Computed values

At the WC level, chromium diantimonide [#34] shows a unit cell volume (6 atoms) of 135.7 Å³ and a volume per atom of 22.62 Å³.
According to r2SCAN+U+rVV10, Magnéli phase tetravanadium heptoxide has a volume of the conventional unit cell (22 atoms) of 221.8 Å³.
At the GGA-PBEsol level, HfWTi₂O₈ [#47] shows a unit cell volume of 134.0 Å³ and a number of formula units Z of 1.
At the r²SCAN level, Ca₅ScS₆ [#164] shows a cell volume of 263.8 Å³, a number of formula units Z of 1 and a volume per atom of 21.98 Å³.